Calculated properties

Within r2SCAN+rVV10, C$_5$H$_6$MnN$_8$ (Fdd2) is found to have an electron mass (along c) of 2.9 m_e.
Within rVV10, the H$_{i}^{0}$ defect in ordered HfSe$_{1.25}$Te$_{0.75}$ (Pm) (24-atom cell, μ$_i$ = μ$_i$(pure element)) is found to have a defect formation energy of 0.9 eV.
Within G0W0@r2SCAN (with r2SCAN's spin-orbit coupling added), Bi$_3$AsS$_6$ (P2$_1$/m) is found to have a computed least direct gap by G0W0 with spin-orbit coupling of 1.16 eV and a computed excess of the least direct gap over the band gap by G0W0 with spin-orbit coupling of 0.11 eV.
Within AM05, Rb$_4$PtAs$_2$(11$\bar{2}$0) (R$\bar{3}$m) (8.7 Å thick film) is found to have a density of states within about 0.2 eV of the Fermi level of 0.938 states/eV per atom.